Simulation summary

orthorhombic WTi (space group Cmmm) was studied in PET-OMAD-S (machine-learned potential), where its lowest optical phonon frequency at Γ (imaginary shown as negative) equals 133.6 cm^-1, its average linear thermal expansion coefficient at 300 K equals 7.776 ppm/K, its Grüneisen γ(300 K) equals 1.720, its heat capacity at 300 K under constant pressure equals 47.76 J/(mol K) and its S_298.15 equals 67.82 J/(mol K).